Formula; Symmetry; Theory; Result
Si2C3; Imma; GFN1-xTB (tight binding); "volume of the conventional unit cell 226.0 Å³; number of atoms in the cell 20; volume per atom 11.30 Å³"
BaSrHfZrO6; F-43m; PBEsol; "volume of the conventional unit cell 569.6 Å³; number of formula units Z 4; volume per atom 14.24 Å³"
Cu2ZnSnS4; I-4; r2SCAN; "volume of the conventional unit cell 317.3 Å³; number of formula units Z 2; volume per atom 19.83 Å³"
In4N3Sb; R3m; GFN1-xTB (tight binding); volume of the conventional unit cell (hexagonal axes, 24 atoms) 444.7 Å³
ScTiCu4In2; P4/mmm; PET-OMat-S (machine-learned potential); volume of the conventional unit cell (Z = 1) 126.7 Å³
SrAg2GaIn; Imm2; LDA; "volume of the conventional unit cell 220.2 Å³; number of atoms in the cell 10"
CaMgAuGa; C2/m; r2SCAN; volume of the conventional unit cell (Z = 4) 346.7 Å³
Y2RhGa; P4/mmm; r2SCAN; "volume of the conventional unit cell 85.72 Å³; number of atoms in the cell 4; volume per atom 21.43 Å³"